First-principles data

AgSb2As [P4mm]; r2SCAN; mean Ag Bader volume: 21.2 Å3; mean Sb Bader volume: 26.1 Å3; mean As Bader volume: 23.9 Å3
SrP3 [C2/m], p-type transport; r2SCAN+SOC (remark: The undoped crystal's own electrons and holes change the coefficient by 10 μV/K or more up to 10¹⁹ per cm³ at 300 K, up to 10²⁰ at 600 K and up to 10²⁰ at 900 K, and the second set's often at heavier doping and lower temperature too. Those values hang on the gap, and on giving electrons and holes the same relaxation time. r2SCAN can close a real gap. HSE06 gives these bands a gap of 0.31 eV); max. power factor/τ (Seebeck magnitude ≥ 100 μV/K, T = 300 K): 7.1 ×10¹⁰ W/(m K² s)
Ra2TeSe2 [I4/mmm]; r2SCAN+rVV10; mean Ra Bader volume: 32.1 Å3; mean Te Bader volume: 44.5 Å3; mean Se Bader volume: 36.7 Å3
fresnoite (Ba2TiSi2O8); HSE06; computed smallest direct gap: 6.00 eV; computed Eg^SOC: 5.91 eV; ρ: 4.39 g/cm3; E_hull (compound itself excluded from the hull): -12 meV/atom [experiment: density = 4.45 g/cm³ (fresnoite, single crystal, calculated from X-ray cell, X-ray density)]
LiGeCl3 [R3m]; r2SCAN+rVV10; energy offset between the first and second valence bands: 0.50 eV
ordered W1.5Mo1.5Al [R32]; r2SCAN; partial DOS of W 5d states at EF per eV and W atom: 0.43; partial DOS of Mo 4d states at EF per eV and Mo atom: 0.56; partial DOS of Al 3p states at EF per eV and Al atom: 0.18
amorphous Ta0.82Zr0.1Si0.08O2.41; r2SCAN+rVV10 (remark: a learned potential made the glass; this method failed its lab check; its conductivities tend to be low); kAF (T = 600 K): 0.763 W/mK
Mg2Cd2S3Se [R3m]; r2SCAN; computed minimum direct band gap: 1.822 eV
TlIn2UI6 [R3]; r2SCAN+U; average electron effective mass: 1.40 m0
thorium nitride bromide [P4/nmm], bromine interstitial (Br_i), defect formation energy minimized over growth conditions; r2SCAN+rVV10 with HSE06 band edges; defect formation enthalpy with the Fermi energy at midgap: 3.88 eV
P-4m2 InGaSb2(100) [zincblende (110)] on P63mc BeO(10-10); r2SCAN+rVV10; ideal work of separation: 0.50 J/m^2; closest atomic contact across the interface: 2.42 Å; interface dipole Δ: 0.25 eV
Mn2AmCmO6 [Pmn2_1]; r2SCAN+U; heat of formation: -2.80 eV per atom
Ti5Ga2C3 [R-3m]; r2SCAN; plasma energy: 3.52 eV; √⟨v_F²⟩: 4.56 ×10⁵ m/s; ρ0λ product: 18.9 ×10⁻¹⁶ Ω m²; lowest plasma frequency ωp: 1.33 eV; largest principal value of ωp: 4.20 eV; resistivity × MFP along the best axis: 13.5 ×10⁻¹⁶ Ω m²
tantalum pentoxide [C2/m]; GW (G0W0 from r2SCAN); computed band gap: 4.20 eV [experiment: Ta2O5 (phase not stated): band gap = 4.2 eV (300 K)]
amorphous Hf0.78Al0.22O1.89; r2SCAN+rVV10 (remark: a learned potential made the glass); Cahill-Watson-Pohl minimum thermal conductivity at T = 300 K: 1.0 W/mK; high-temperature limit of the Cahill-Pohl minimum thermal conductivity: 1.1 W/mK; longitudinal speed of sound: 5.12 km s⁻¹; shear wave velocity: 2.70 km s⁻¹
2H-tungsten diselenide, copper incorporated on the tungsten sublattice (Cu_W), defect formation energy minimized over growth conditions; r2SCAN+rVV10 with HSE06 band edges; defect formation energy at the valence band maximum (q = +1): 3.13 eV; defect formation energy at the valence band maximum (q = 0): 3.19 eV; defect formation energy at the valence band maximum (q = -1): 3.87 eV; defect formation energy at the valence band maximum (q = -2): 4.93 eV; defect formation energy at the valence band maximum (q = -3): 6.55 eV; defect formation energy at the valence band maximum (q = -4): 8.59 eV
Ag5CuSe4 [Immm]; r2SCAN; 400–700 nm absorption cross section per volume of a sphere in water in the small-particle limit: 11 μm²/μm³; 700–1350 nm absorption cross section per volume of a sphere in water in the small-particle limit: 16 μm²/μm³
Cs2Ac2ZrSe6 [C2/m], barium incorporated on the cesium sublattice (Ba_Cs); r2SCAN+rVV10 with HSE06 band edges (remark: further charges may be stable); no-phonon line energy for hole trapping by the defect in charge state 0: 2.34 eV; relaxation energy for hole capture in charge state 0: 0.39 eV; average phonon energy for hole capture in charge state 0: 19 meV; Huang–Rhys factor (lower bound) for hole capture in the 0 charge state: 20.4; classical barrier for nonradiative hole capture in charge state 0: 2.45 eV; PL band maximum ħω_max for radiative capture of a VBM hole in charge state 0: 1.95 eV
Pt3Zn [Fmmm]; r2SCAN; DOS within ~0.4 eV of EF: 0.941 states/eV per atom
Ti2Si [P-62m]; r2SCAN, harmonic; lowest Γ-point optical phonon frequency (r2SCAN, negative if imaginary): 165 cm⁻¹; highest zone-centre mode frequency from r²SCAN, neglecting LO–TO splitting: 468 cm⁻¹; lowest r2SCAN phonon frequency at zone-boundary points q = G/2 (negative if imaginary): 118 cm⁻¹; frequency of the most unstable phonon mode from r2SCAN (negative, or 0 if all modes are stable): 0 cm⁻¹; maximum phonon frequency (r2SCAN): 496 cm⁻¹; ⟨ωph⟩ (r2SCAN): 266 cm⁻¹
Cs2UTe3 [C2/m]; r2SCAN+rVV10; magnitude of the U spin magnetic moment with spin-orbit coupling: 2.02 μB
ScZnSi [Pnma]; r2SCAN; absorptive part of the interband relative permittivity at 0.5 eV: 61; absorptive part of the interband relative permittivity at 0.75 eV: 31; absorptive part of the interband relative permittivity at 1 eV: 22; absorptive part of the interband relative permittivity at 1.25 eV: 21; absorptive part of the interband relative permittivity at 1.5 eV: 25; absorptive part of the interband relative permittivity at 2 eV: 18
a-ZrO2 with a Sn3Co metal gate; r2SCAN (remark: a learned potential made the glass); separated-electrode WF: 4.309 eV; unrelaxed work of separation: 0.370 J/m^2
Y10Al3Sb3 [P-62m]; r2SCAN; number of electrons in occupied 4d states per Y atom: 2.0; occupied Y 4d band center relative to the Fermi level: -1.58 eV; number of electrons in occupied 3p states per Al atom: 2.6; occupied Al 3p band center relative to the Fermi level: -1.27 eV; number of electrons in occupied 5s states per Sb atom: 1.5; occupied Sb 5s band center relative to the Fermi level: -9.89 eV